Simulation summary

With r²SCAN+U+rVV10, we obtain for CsKMnI4 (P2_1/m) a splitting between the top valence band and the next same-spin band of 0.01 eV.

With r2SCAN meta-GGA, we obtain for TlRuTeO6 (P312) a splitting between the top valence band and the next same-spin band of 0.04 eV.